Crystal; Symmetry; Case; Functional; Result; experiment
zinc-blende BeS; -; -; PBEsol on HSE06 bands with spin–orbit coupling; "electron mobility at 300 K (mean over directions) 560.7 cm²/(V s); hole mobility at 300 K (mean over directions) 153.6 cm²/(V s)"; -
zinc-blende ZnS; F-43m, #216; (001) plane strained biaxially by -2%; PBEsol on HSE06 bands with spin–orbit coupling; "electron mobility at 300 K (mean over directions) 472.9 cm²/(V s); electron mobility at 300 K (in the strained plane, on average) 469.6 cm²/(V s); electron mobility at 300 K (normal to the strained plane) 479.4 cm²/(V s); hole mobility at 300 K (mean over directions) 66.45 cm²/(V s); hole mobility at 300 K (in the strained plane, on average) 68.26 cm²/(V s); hole mobility at 300 K (normal to the strained plane) 62.84 cm²/(V s)"; "unstrained ZnS (cubic, F-43m): hole mobility 0.001 m²/(V s) (298 K); unstrained ZnS (zincblende, F-43m): electron mobility 165 cm²/(V s) (300 K, intrinsic)"
3C-SiC; F-43m; -; PBEsol on HSE06 bands with spin–orbit coupling; "electron mobility at 300 K (mean over directions) 2051 cm²/(V s); electron mobility at 300 K (along the stress) 2051 cm²/(V s); electron mobility at 300 K (across the stress, on average) 2051 cm²/(V s); hole mobility at 300 K (mean over directions) 167.9 cm²/(V s); hole mobility at 300 K (along the stress) 167.9 cm²/(V s); hole mobility at 300 K (across the stress, on average) 167.9 cm²/(V s)"; electron mobility 1000 cm²/(V s) (3C, low field), hole mobility 50 cm²/(V s) (β (cubic))
zinc-blende ZnSe; -; at a pressure of 0.5 GPa; PBEsol on HSE06 bands with spin–orbit coupling; "electron mobility at 300 K (mean over directions) 808.6 cm²/(V s); hole mobility at 300 K (mean over directions) 79.88 cm²/(V s)"; "ZnSe (F-43m) at ambient pressure: electron mobility 540 cm²/(V s) (300 K, drift mobility, purest material); ZnSe (zincblende, F-43m) at ambient pressure: hole mobility 28 cm²/(V s) (300 K, intrinsic)"
Zn2SSe; P-4m2, #115; (001) plane strained biaxially by +3%; PBEsol on HSE06 bands with spin–orbit coupling; "electron mobility at 300 K (mean over directions) 520.2 cm²/(V s); electron mobility at 300 K (in the strained plane, on average) 520.2 cm²/(V s); electron mobility at 300 K (normal to the strained plane) 520.3 cm²/(V s); hole mobility at 300 K (mean over directions) 75.21 cm²/(V s); hole mobility at 300 K (in the strained plane, on average) 64.42 cm²/(V s); hole mobility at 300 K (normal to the strained plane) 96.77 cm²/(V s)"; -